2H-TaTe₂ in P6₃/mmc by r²SCAN+rVV10 → density 8.75 g/cm³, energy above competing phases 24 meV/atom, states at Fermi level 0.15 per eV per atom [expt.: TaTe2 (monoclinic, C2/m): density = 9.16 g/cm³]
B₃ILiN₃ in P3 by rev-vdW-DF2 → density 2.91 g/cm³
Ba₂Cl₂S₄W in C2 by r²SCAN+rVV10 → density 3.96 g/cm³, energy above competing phases 92 meV/atom, cohesive energy 4.88 eV/atom
ReCoOs2Ir4 in P4/nmm by r²SCAN → density 20.90 g/cm³, cohesive energy 7.12 eV/atom, states at Fermi level 0.82 per eV per atom
FeGeO₆Ra₂ in P2₁ by r²SCAN → density 6.22 g/cm³, energy above competing phases 57 meV/atom, cohesive energy 5.10 eV/atom
moncheite (PtTe₂) by optB86b-vdW → density 9.96 g/cm³, energy above competing phases -73 meV/atom, states at Fermi level 0.46 per eV per atom [expt.: density = 10.16 g/cm³ (moncheite)]
S₃Ti₂ in R3m by vdW-DF3-opt2 → density 3.64 g/cm³, energy above competing phases 114 meV/atom, states at Fermi level 0.69 per eV per atom [expt.: S3Ti2 (phase not stated): density = 3.58 g/cm³]
AlAu₂Sc in Fm3̄m by r²SCAN → density 11.01 g/cm³, energy above competing phases 30 meV/atom, cohesive energy 4.35 eV/atom, states at Fermi level 0.44 per eV per atom
CsRb4Br5 in Cmcm by r²SCAN → density 3.27 g/cm³, energy above competing phases 19 meV/atom, cohesive energy 3.01 eV/atom
Cs2VAs2 in Ibam by r²SCAN → density 4.25 g/cm³, cohesive energy 3.03 eV/atom
ZnBeO2 in Pmc21 by r²SCAN+rVV10 → density 4.91 g/cm³, cohesive energy 5.10 eV/atom
LaMg2TaO6 in P21 by r²SCAN → density 6.54 g/cm³, energy above competing phases 78 meV/atom, cohesive energy 6.46 eV/atom